{"formula": "monoclinic BaSr3Ag4Sb4", "sg": "C2/m, No. 12", "xc": "DFT-r2SCAN", "Ag-site bond length averaged over the 3 nearest neighbours [Å]": 2.773}